Calculated properties

Within r2SCAN meta-GGA, Ca3Pt7Si2 (R-3m) is found to have an E above hull of 16 meV/atom, a cohesive energy of the solid of 5.64 eV atom⁻¹, a D(E_F) of 0.33 per eV per atom, a Sommerfeld constant without mass enhancement of 9.4 mJ/(mol K²), a density of 11.87 g/cm^3 and a SOC-corrected formation energy of -0.996 eV atom⁻¹.